Simulation summary

Calculations on CuNbPd4 (#12) with r2SCAN meta-GGA yield a shortest Nb–Pd distance of 2.66 Å and a shortest Pd–Cu distance of 2.67 Å.